WSiC2 (space group P6_3mc)
functional: PET-OMat-S (machine-learned potential)
energy of formation: 0.3 eV per atom

Cs2ScAlS4 (cesium scandium aluminum sulfide) (space group C2/c)
functional: G0W0 with the Bethe-Salpeter equation (from r2SCAN)
calculated optical gap by G0W0 and the Bethe-Salpeter equation: 4.05 eV
energy of the lowest direct exciton by G0W0 and the Bethe-Salpeter equation: 4.05 eV
calculated binding energy of the exciton that the optical gap counts: 1.11 eV

La3Co2Sb3O14 (space group R-3m)
functional: r2SCAN+U
energy of formation: -2.4 eV per atom

cubic spinel ZnAl2S4
functional: r2SCAN
density: 3.27 g/cm³
energy above competing phases: -27 meV/atom
cohesive energy: 4.13 eV/atom
measured: density 3.3 g/cm³ (spinel, experimental density)